Simulation summary

PBEsol predicts that orthorhombic Zn3PBi (Pmm2) has a unit-cell volume (5 atoms) of 107.8 Å³.
r2SCAN gives tetragonal CuNiTi2 (P4/mmm) a unit-cell volume of 55.44 Å³ and a number of atoms in the cell of 4.
r2SCAN predicts that AlHfSbO6 (P42nm) has a unit-cell volume (18 atoms) of 198.0 Å³.
PBEsol predicts that tetragonal ZnCdMn2O4 (I-42m) (remark: not the ground state) has a unit-cell volume of 212.8 Å³, a number of formula units Z of 2 and a volume per atom of 13.30 Å³.